According to DFT-PBEsol, Ag1 Au4 Ga2 La1 (R-3m) has a unit-cell volume (hexagonal axes, 24 atoms) of 466.0 Å³.
At the DFT-PBE level, Mo3 Na1 Se3 (P63/m) shows a unit-cell volume (14 atoms) of 304.5 Å³ and a volume per atom of 21.75 Å³.
According to DFT (r2SCAN), Nb4FeBe (P4/mcc) has a unit-cell volume of 185.6 Å³ and a number of formula units Z of 2.
At the hybrid DFT (HSE06) level, ordered LaAs0.5Sb0.5 (R-3m) shows a unit-cell volume (hexagonal axes) of 385.2 Å³ and a number of atoms in the cell of 12.
According to DFT (r2SCAN), ordered Cs0.5Na0.5H (P4/nmm) has a unit-cell volume (8 atoms) of 180.2 Å³.
According to LAK, perovskite KMgF3 has a unit-cell volume of 62.30 Å³, a number of formula units Z of 1 and a volume per atom of 12.46 Å³.
According to DFT (r2SCAN), Pd3Ga2 (R-3m) has a unit-cell volume (hexagonal axes, 15 atoms) of 220.1 Å³ and a volume per atom of 14.67 Å³.
At the DFT-PBEsol level, Ca1 Hg1 I2 (R-3m) (remark: doubtful: it relaxed to a cell whose proportions differ from the given one's by over 8%) shows a unit-cell volume (hexagonal axes, Z = 3) of 480.4 Å³.
At the PET-OMAD-S (machine-learned potential) level, Ca1 Ge2 Zn2 (P4/nmm) shows a unit-cell volume of 187.2 Å³ and a number of formula units Z of 2.
At the DFT-PBEsol level, Nb1 W3 (P4/mmm) shows a unit-cell volume of 64.28 Å³, a number of atoms in the cell of 4 and a volume per atom of 16.07 Å³.
According to DFT (r2SCAN), NiGaF6 (R-3) has a unit-cell volume (hexagonal axes, Z = 3) of 272.9 Å³ and a volume per atom of 11.37 Å³.
According to r2SCAN+D3(BJ), AlSbSe (P21/m) has a unit-cell volume of 175.7 Å³ and a number of atoms in the cell of 6.
According to PET-OMAD-S (machine-learned potential), Al1 In3 N2 P1 Sb1 (Cm) has a unit-cell volume (Z = 2) of 328.4 Å³ and a volume per atom of 20.52 Å³.
According to MACE-MPA-0 (machine-learned potential), ZnGeSi2N4 (I-4) has a unit-cell volume of 185.3 Å³ and a number of formula units Z of 2.
At the DFT (r2SCAN) level, Ba3 O12 P3 Y1 (R3c) shows a unit-cell volume (hexagonal axes, 114 atoms) of 1794 Å³.
At the DFT (r2SCAN) level, Mg2Cu3Ge (P63/mmc) shows a unit-cell volume of 173.8 Å³, a number of formula units Z of 2 and a volume per atom of 14.48 Å³.
According to PET-OMat-S (machine-learned potential), Al1 Ir1 Pt1 (P3m1) has a unit-cell volume of 44.15 Å³ and a number of atoms in the cell of 3.
At the r2SCAN+rVV10 level, Cu1 Pt4 Sb3 (Cmcm) shows a unit-cell volume (32 atoms) of 615.0 Å³.
According to MS2, α-Hf has a unit-cell volume of 43.33 Å³ and a number of atoms in the cell of 2.
At the DFT (r2SCAN) level, B1 Hf2 Si3 Zr3 (P63/mcm) shows a unit-cell volume (Z = 2) of 309.4 Å³.
At the DFT-PBEsol level, Au1 O2 Tl1 (I-42d) shows a unit-cell volume of 242.9 Å³ and a number of atoms in the cell of 16.
According to PET-OMat-S (machine-learned potential), zinc-blende SnC (F-43m) has a unit-cell volume (Z = 4) of 131.2 Å³.
At the DFT-PBEsol level, LaRu4Sb12 (Im-3) shows a unit-cell volume (34 atoms) of 791.5 Å³.
According to DFT-PBEsol, Cd7 Mg1 S4 Se2 Te2 (Pm) has a unit-cell volume of 441.1 Å³ and a number of atoms in the cell of 16.